TaPdB in Cmcm, orthorhombic was studied in r2SCAN meta-GGA, where its mean Bader charge (Ta) equals 1.56 e, its mean Bader charge (Pd) equals -0.63 e and its mean Bader charge (B) equals -0.93 e.

Within r2SCAN+rVV10, C₁₈H₁₄Cl₂CoN₂ in P2/c, monoclinic is found to have a mean Bader charge (N) of -1.34 e, a mean Bader charge (H) of 0.08 e, a mean Bader charge (Co) of 1.20 e, a mean Bader charge (C) of 0.09 e and a mean Bader charge (Cl) of -0.68 e.

ordered FrBr₀.₈Cl₀.₂ in Immm, orthorhombic was studied in r2SCAN+rVV10, where its mean Bader charge (Fr) equals 0.85 e, its mean Bader charge (Br) equals -0.84 e and its mean Bader charge (Cl) equals -0.87 e.

C16H17IN2O3 in P-1 was studied in r2SCAN+rVV10, where its mean Bader charge (C) equals 0.27 e, its mean Bader charge (H) equals 0.12 e, its mean Bader charge (O) equals -1.25 e, its mean Bader charge (N) equals -1.34 e and its mean Bader charge (I) equals 0.16 e.